According to r2SCAN, tetragonal PdRh4Hf5 [P4/mmm, tetragonal] has a ρλ product along the least favorable axis of 20.5 ×10⁻¹⁶ Ω m².
At the r2SCAN level, La3Ga2Al3 [Cmcm] shows a ρλ product along the least favorable axis of 49.8 ×10⁻¹⁶ Ω m².
According to r2SCAN, tetragonal AlAu4La2Ge3 [P-4m2, tetragonal] has a ρλ product along the least favorable axis of 28.7 ×10⁻¹⁶ Ω m².
According to r²SCAN+rVV10, rhombohedral La2PSe [R-3m, rhombohedral] has a ρλ product along the least favorable axis of 22.3 ×10⁻¹⁶ Ω m².
At the r2SCAN level, Y3Rh8Zn [R3m] shows a ρλ product along the least favorable axis of 20.0 ×10⁻¹⁶ Ω m².
At the r2SCAN level, tetragonal PdNi2Mn [P4/mmm, tetragonal] shows a ρλ product along the least favorable axis of 10.2 ×10⁻¹⁶ Ω m² and a spin polarisation of the current of 53 %.
According to r2SCAN, tetragonal ZnCuY2 [P4/mmm, tetragonal] has a ρλ product along the least favorable axis of 14.2 ×10⁻¹⁶ Ω m².
At the r2SCAN level, tetragonal Nb2TaO6 [P42/mnm, tetragonal] shows a ρλ product along the least favorable axis of 133 ×10⁻¹⁶ Ω m².
According to r2SCAN, hexagonal Fe3CrSc2 [P63/mmc, hexagonal] has a ρλ product along the least favorable axis of 20.3 ×10⁻¹⁶ Ω m² and a spin polarisation of the current of 54 %.
At the r2SCAN level, Mn2Au3 [C2/m] shows a ρλ product along the least favorable axis of 17.3 ×10⁻¹⁶ Ω m².
According to r2SCAN, La3IrIn3Si2 [P-62m] has a ρλ product along the least favorable axis of 61.4 ×10⁻¹⁶ Ω m².
At the r²SCAN+rVV10 level, NbSeS [P-6m2] shows a ρλ product along the least favorable axis of 66.7 ×10⁻¹⁶ Ω m² and a spin polarisation of the current of 35 %.
At the r2SCAN level, SrTiNi2 [P4/mmm] shows a ρλ product along the least favorable axis of 23.0 ×10⁻¹⁶ Ω m².
At the r2SCAN level, orthorhombic Au2AgBa6 [Pnnm, orthorhombic] shows a ρλ product along the least favorable axis of 68.7 ×10⁻¹⁶ Ω m².
According to r2SCAN, Y2Pt4SnSi3 [P-4m2] has a ρλ product along the least favorable axis of 14.4 ×10⁻¹⁶ Ω m².
According to r2SCAN, monoclinic Nb5Ta5Si6 [Cm, monoclinic] has a ρλ product along the least favorable axis of 28.2 ×10⁻¹⁶ Ω m².
At the r2SCAN level, Ba12RhAu6 [R-3] shows a ρλ product along the least favorable axis of 66.7 ×10⁻¹⁶ Ω m².
At the r2SCAN level, CoIr [P-6m2] shows a ρλ product along the least favorable axis of 7.30 ×10⁻¹⁶ Ω m² and a spin polarisation of the current of 17 %.
According to r2SCAN, Ca3RhC4 [C2/m] has a ρλ product along the least favorable axis of 52.6 ×10⁻¹⁶ Ω m².
According to r2SCAN, orthorhombic PtRuNb [Cmcm, orthorhombic] has a ρλ product along the least favorable axis of 14.2 ×10⁻¹⁶ Ω m².
According to r2SCAN, orthorhombic AlCa2Si [Amm2, orthorhombic] has a ρλ product along the least favorable axis of 87.6 ×10⁻¹⁶ Ω m².
At the r2SCAN level, triclinic Al4Zn4Ag3 [P-1, triclinic] shows a ρλ product along the least favorable axis of 12.9 ×10⁻¹⁶ Ω m².
At the r2SCAN level, tetragonal Zn2FeV [I4/mmm, tetragonal] shows a ρλ product along the least favorable axis of 20.5 ×10⁻¹⁶ Ω m² and a spin polarisation of the current of 13 %.
At the r2SCAN level, tetragonal Al2Ti [I41/amd, tetragonal] shows a ρλ product along the least favorable axis of 35.4 ×10⁻¹⁶ Ω m².